Compound, Symmetry, Method, Result
TiNi2Si2, I4/mmm, optB86b-vdW, average DOS within approximately ±0.2 eV of the Fermi level 0.781 states/eV per atom
Rb₂SrPbBr₆ (rubidium strontium lead bromide), P2₁/c, r2SCAN+rVV10, hull distance 27 meV per atom; cohesive energy 3.40 eV atom⁻¹; calculated density 4.23 g/cm3; formation energy E_f calculated with spin–orbit coupling (SOC) -1.809 eV atom⁻¹
Li₂BaSiO₄ (barium lithium orthosilicate), P6₃cm, r2SCAN meta-GGA, root-mean-square displacement of Li along one axis at 0 K 0.080 Å; root-mean-square displacement of Ba along one axis at 0 K 0.041 Å; root-mean-square displacement of Si along one axis at 0 K 0.042 Å; root-mean-square displacement of O along one axis at 0 K 0.061 Å
Ca-Mg-Au-Al compound Ca₂MgAu₂Al₃, Cm, r2SCAN meta-GGA, ⟨ε_2^inter⟩ (800–2500 nm) 30